First-principles data

According to r²SCAN+rVV10 with HSE06 band edges, F_{S} in InSbS (C2/m) (in the growth that favours it most) (remark: further charges may be stable) has a defect formation energy E^f for a mid-gap Fermi level of 1.15 eV.
At the HSE06+D3 level, AuS (C2/m) (-0.75% biaxial strain in the (100) plane) shows a calculated minimum direct energy gap of 2.264 eV, a strain energy of 0.728 meV per atom and an average of the two in-plane principal stresses (tension taken as positive) of -0.659 GPa.
At the r²SCAN+U level, PdMnTeO6 (P-31c) shows a F_vib(50 K) of 72 meV per atom, a F_vib(100 K) of 71 meV per atom, a F_vib(200 K) of 64 meV per atom, a F_vib(298 K) of 49 meV per atom, a F_vib(600 K) of -29 meV per atom and a F_vib(1000 K) of -188 meV per atom.
At the r²SCAN+rVV10 level, the trigonal Ag2F(10-10)/orthorhombic MoO3(100) interface (remark: this method failed a lab check: work of separation) shows a work of interfacial separation of 0.570 J/m2.
At the r²SCAN+rVV10, from the elastic constants level, NbCl4 (C2/m) shows a longitudinal sound velocity v_l (polycrystalline average) of 3.27 km/s, a polycrystalline transverse sound velocity of 1.85 km/s and an elastic Debye temperature of 196 K.
According to r2SCAN meta-GGA, Cs2KAg3C6 (C2/m) has a formation energy of 0.27 eV per atom.
According to DFT-LDA, Al7P2AsSb4 (R3m) (remark: doubtful: it includes the strain energy of another functional's geometry) has a formation energy of -0.27 eV per atom.
At the r²SCAN+rVV10 level, melt-quenched amorphous 68.3SiO2-18.3La2O3-9.8MgO-3.7K2O (mol%) (remark: a learned potential made the glass) shows a vibrational specific heat (harmonic, T = 500 K) of 0.631 kJ/(kg K) and a vibrational specific heat (harmonic, T = 600 K) of 0.662 kJ/(kg K).
According to HSE06+SOC, CsCl-type AuCs (Pm-3m) has a ratio of electrical conductivity to relaxation time at 600 K without doping of 5.4e-05 ×10¹⁸ per Ω m s and a ratio of electrical conductivity to relaxation time at 900 K without doping of 0.0039 ×10¹⁸ per Ω m s.
According to r2SCAN meta-GGA, Co6MnMo (P-6m2) (remark: doubtful) has a magnetic moment of 1.25 Bohr magnetons per atom.
According to r²SCAN+SOC, electron carriers in half-Heusler RhHfSb (F-43m) (remark: The undoped crystal's own electrons and holes change the coefficient by 10 μV/K or more up to 10¹⁸ per cm³ at 900 K, and the second set's often at heavier doping and lower temperature too. Those values hang on the gap, and on giving electrons and holes the same relaxation time. HSE06 gives these bands a gap of 1.44 eV) has a maximum power factor divided by relaxation time at room temperature of 20 ×10¹⁰ W/(m K² s), a maximum power factor divided by relaxation time at 600 K of 56 ×10¹⁰ W/(m K² s) and a maximum power factor divided by relaxation time at 900 K of 94 ×10¹⁰ W/(m K² s).
According to PBEsol+DMFT, AlAg6Co (P4/mmm) (+2.25% biaxial strain in the (001) plane, other dimensions held) has a largest local d moment surviving at long times in the paramagnet of 1.804 μB and a largest instantaneous d-shell magnetic moment of 1.921 μB.
At the r2SCAN meta-GGA level, SnIr2Mg8 (Immm) shows a D(E_F) of 0.31 per eV per atom.
According to r²SCAN+rVV10, C9H14ClNO4 (P-1) has a ratio of bulk modulus to shear modulus of 1.89, a longitudinal sound velocity of 3.66 km/s, a transverse speed of sound of 2.04 km/s, an average elastic wave velocity v_m of 2.27 km/s, a θ_Debye of 328 K and a κ_ph,min of 1.0 W m-1 K-1.
As measured, AgI (P63mc) has a formation enthalpy of -61.8 kJ/mol (iodargyrite, 298 K). At the r²SCAN+D3 level, iodargyrite (AgI) shows a formation energy of -0.25 eV per atom.
At the r²SCAN+U level, Mg2Co3O8 (P63mc) (at 600 K) shows a cubic anharmonicity of the forces at classical thermal amplitudes as a percentage of the harmonic term of 18, a four-phonon percentage of the total scattering rate of heat-carrying phonons of 5 and a percentage contribution of tunneling to thermal conductivity of 6.
At the HSE06 hybrid DFT level, CsCuI2Cl6 (P-1) shows a calculated energy gap for one spin direction of 2.33 eV.
At the r2SCAN meta-GGA level, NiSi(010) film on Si(001) substrate, Co on the Ni site at the interface (1.69×10¹⁴ per cm²) (remark: an idealized interface; this method failed its lab check) shows a Schottky barrier height for electrons, φ_Bn of 0.52 eV and a Schottky barrier height for holes of 0.26 eV.
At the r2SCAN meta-GGA level, CuCo3Y2Ge4 (P-4m2) shows a mean atomic volume of 15.9 Å3/atom.
According to GGA-PBEsol, NiAs-type ScTe (P63/mmc) has a formation energy of -1.23 eV per atom.
At the SOGGA level, Ca3Hg2As4 (C2/m) shows a mean atomic volume of 22.8 Å3/atom.
According to r²SCAN+rVV10, Im-3m Nb(100) on I41/a CaMoO4(001) has a minimum interfacial distance of 2.05 Å and an interfacial dipole of -0.363 eV.
At the r2SCAN meta-GGA level, Ga3CuAs2Se2 (P-4m2) (remark: without LO-TO splitting) shows a top zone-centre optical mode of 279 cm^-1.
According to r²SCAN+rVV10, the hexagonal C(0001)/tetragonal AlInAs2(100) [zincblende (110)] interface, lattice match 2 has a minimum interfacial distance of 3.60 Å and an interfacial dipole of -0.226 eV.
At the r²SCAN+rVV10 level, the cubic SiC2N4(100)/cubic MgO(100) interface shows a work of interfacial separation of 1.27 J/m2, a minimum interfacial distance of 1.67 Å and an interfacial dipole of 3.45 eV.
According to r2SCAN meta-GGA, neutral V_{Cu} in InCuSiS4 (I-4) (Cu-rich) has a formation enthalpy of 1.24 eV.
At the HSE06 hybrid DFT level, Cd_{Al} in AlN (remark: shallow levels aren't counted) shows a highest thermodynamically stable charge state of 1 e and a most negative stable charge state of -1 e.
At the r2SCAN meta-GGA level, Pa2N2S (P-3m1) shows a convex hull distance ΔE_hull of 0.0 meV per atom, an atomisation energy per atom of 7.16 eV per atom, a density of 10.1 g cm⁻³ and a formation energy with SOC of -2.122 eV per atom.
At the rVV10 level, Co2AlSi (Fm-3m) (no spin) shows a mean atomic volume of 11.1 Å3/atom.
At the HSE06 hybrid DFT level, Al2Ca2SiO7(001) (P21) (outermost layer O, subsurface CaSiO, from the bulk band edges) shows a surface ionization potential of 8.78 eV.
According to r2SCAN meta-GGA, Ni3Te2Se4 (C2/m) has a free-carrier plasma frequency of 2.22 eV, an rms electron group velocity at E_F of 3.35 ×10⁵ m/s, an electrical resistivity times electron MFP of 36.9 ×10⁻¹⁶ Ω m², a ħω_p,min of 1.45 eV, a Drude plasma energy (maximum over directions) of 3.08 eV and a product of bulk resistivity and mean free path (ρ_0λ) along the optimal axis of 21.3 ×10⁻¹⁶ Ω m².
According to SCAN, MgAg2SiSe4 (I-42m) has a formation energy of -0.57 eV per atom.